Computed values

| formula | space group | method | result |
|---|---|---|---|
| GaAlO3 | Pmn21 | MACE-MPA-0 (machine-learned potential) | cell volume (10 atoms) 149.1 Å³ |
| Mg2SnSiN4 | C2, No. 5 | MACE-MPA-0+D3(BJ) (machine-learned potential) | volume of the conventional unit cell 392.1 Å³; number of formula units Z 4; volume per atom 12.25 Å³ |
| CaAlBO4 | Pnma, No. 62 | r²SCAN | volume of the unit cell (Z = 4) 283.9 Å³ |
| BeZnTeS | Pm, No. 6 | SevenNet-l3i5+D3(BJ) (machine-learned potential) | cell volume (8 atoms) 165.0 Å³ |
| Ag2Zn(SCN)4 | C2/c, No. 15 | r²SCAN+rVV10 | unit-cell volume 1125 Å³; number of atoms in the cell 60; volume per atom 18.75 Å³ |
| LiNi2Sn | Fm-3m | GGA-PBE | unit-cell volume 216.8 Å³; number of atoms in the cell 16; volume per atom 13.55 Å³ |
| HT-CuCN | R3m | r²SCAN | cell volume V (hexagonal axes, Z = 3) 146.4 Å³; volume per atom 16.27 Å³ |
| Sr2Pt4AgBi3 | P-4m2 | GGA-PBEsol | conventional cell volume 240.6 Å³; number of atoms in the cell 10 |
| Ba3NdIrO6 | R-3c, No. 167 | r²SCAN | cell volume (hexagonal axes, 66 atoms) 1098 Å³ |
| Cd2Pb3S3Se2 | Imm2, No. 44 | PET-OMAD-S (machine-learned potential) | volume of the unit cell (20 atoms) 637.0 Å³; volume per atom 31.85 Å³ |
| zinc-blende GaAs | F-43m | MACE-MPA-0 (machine-learned potential) | cell volume V 189.0 Å³; number of atoms in the cell 8; volume per atom 23.63 Å³ |
| WGe | P-6m2 | rSCAN | volume of the conventional unit cell 31.72 Å³; number of formula units Z 1 |